DFT results

TmP₅O₁₄ (C2/c, no. 15) by r2SCAN shifted to the HSE06 gap (remark: 4f levels left out) → direct absorption onset at α = 1 μm⁻¹ 8.43 eV, calculated absorption threshold measured from the band-gap energy 0.94 eV, direct absorption onset at α = 10 μm⁻¹ 8.97 eV, direct absorption coefficient at 589 nm 0.00 per μm, photovoltaic efficiency limit of a 0.5 μm film from direct optical transitions 0.0 %
InPt₄La (Cmmm, no. 65) by r2SCAN → La-site V_zz 15.2 ×10²¹ V/m², asymmetry parameter η of the La EFG tensor 0.37, magnitude of the La quadrupole coupling constant 75.9 MHz, max. NQR freq. (La) 16.0 MHz, In-site V_zz -13.5 ×10²¹ V/m², asymmetry parameter η of the In EFG tensor 0.72